With PBEsol, we obtain for Sn<sub>2</sub>CuAu<sub>3</sub> [Immm] (remark: doubtful: it relaxed to a cell whose proportions differ from the given one's by over 8%) a calculated band gap of 0.00 eV.